First-principles data

r2SCAN+U+rVV10 gives NdNi₂O₆Sb (R3) an enthalpy of formation of -2.02 eV/atom.
DFT (r2SCAN) predicts that In3SbP2As2 (Amm2) has an enthalpy of formation of -0.11 eV/atom.